Calculated properties

1. La<sub>2</sub>Sc<sub>2</sub>Sn<sub>2</sub>O (I4/mmm): r²SCAN mean Bader charge (La) 1.30 e, mean Bader charge (Sc) 1.53 e, mean Bader charge (Sn) -2.08 e, mean Bader charge (O) -1.50 e
2. P63/mmc WB2(0001) on I4/mcm Zr2Ni(110): r2SCAN+rVV10 work of separation 6.01 J/m², shortest distance across 2.44 Å, contact potential 2.91 eV